Computed values

Q: What does GGA-PBE give for Sc2SbS [R-3m, no. 166]?
A: The volume of the unit cell (hexagonal axes) is 256.1 Å³, the number of atoms in the cell is 12 and the volume per atom is 21.34 Å³.

Task: estimate the PBE+D3(BJ) result for InGaSeTe [R3m, no. 160].
Answer: unit cell volume (hexagonal axes) 354.6 Å³ and number of formula units Z 3

Task: estimate the SevenNet-l3i5 (machine-learned potential) result for Ga4C [R-3m, no. 166].
Answer: volume of the unit cell (hexagonal axes) 881.7 Å³ and number of atoms in the cell 45

Task: estimate the r²SCAN result for SnTeF6 [Fdd2].
Answer: cell volume (128 atoms) 2040 Å³